Calculated properties

r2SCAN+U predicts that trigonal U$_2$CoO$_6$ [P321] (at 600 kelvin) has a lattice thermal conductivity within one 100 nm grain (a) of 2.0 W/(m K), a lattice thermal conductivity within one 100 nm grain (b) of 2.0 W/(m K) and a lattice thermal conductivity within one 100 nm grain (c) of 2.7 W/(m K).
r2SCAN+rVV10 predicts that trigonal SnSb$_4$Te$_7$ [P-3m1] has a mean phonon frequency (Sn) of 80 cm-1, a mean phonon frequency (Sb) of 85 cm-1 and a mean phonon frequency (Te) of 89 cm-1.